First-principles data

- Pt2PBr (R3m, rhombohedral), nanosheet, 1-layer: PBE+D3(BJ) cleaving energy 0.52 J m-2
- Ge2SeTe (Pmc21), sheet, 1 layer: r2SCAN+rVV10 cleaving energy 0.43 J m-2
- 2H-WSSe (P63mc), sheet, 1 layer: PET-OMat-S+D3(BJ) (machine-learned potential) cleaving energy 0.56 J m-2
- Sn3Se2S4 (P-1, triclinic), nanosheet, 1-layer: PBE+D3(BJ) cleaving energy 0.33 J m-2
- Ga4TeSeS2 (Cm), sheet, 1 layer: MACE-MPA-0+D3(BJ) (machine-learned potential) cleaving energy 0.31 J m-2
- In3GaSe4 (Pm), sheet, 2 layers: PBE+D3(BJ) cleaving energy 0.31 J m-2
- 3R-WS2 (R3m), sheet, 3 layers: r2SCAN+D3(BJ)-ATM cleaving energy 0.33 J m-2
- InGaSSe (R3m, rhombohedral), nanosheet, 3L: PBE+D3(BJ) cleaving energy 0.33 J m-2
- HfZrS2Se2 (Cm), sheet, 2 layers: PET-OMAD-S+D3(BJ) (machine-learned potential) cleaving energy 0.74 J m-2
- Sn2SSe3 (P21/m, monoclinic), nanosheet, 1-layer: r2SCAN+D3(BJ) cleaving energy 0.29 J m-2
- Bi2Sb4Te9 (Cm, monoclinic), nanosheet, 1-layer: MACE-MPA-0+D3(BJ) (machine-learned potential) cleaving energy 0.50 J m-2
- TaVS5 (Pmm2, orthorhombic), nanosheet, 1-layer: r2SCAN+D3(BJ) cleaving energy 0.25 J m-2
- MoTe2 (molybdenum(IV) telluride) (P21/m, monoclinic), nanosheet, 2L: PBE+D3(BJ) cleaving energy 0.62 J m-2
- SnO (Pmn21), sheet, 4 layers: PBE+D3(BJ) cleaving energy 0.42 J m-2
- Bi2Sb2S3Te3 (Cm, monoclinic), nanosheet, 2L: PBE+D3(BJ) cleaving energy 0.41 J m-2
- CuScAsCl (R3m), sheet, 3 layers: PBE+D3(BJ) cleaving energy 0.43 J m-2